Computed values

formula	symmetry	theory	logarithmic volume derivative of the magnetic moment	bulk modulus of elasticity [GPa]
SnVS3	Pnma	r2SCAN+rVV10	0.08	38.9
CeFe2Al10	Cmcm	r2SCAN	6.52	96.1
Sc2Zr2Co2In5	P2/m	r2SCAN	1.86	85.7
Zr3Co8Al	R3m	r2SCAN	1.82	164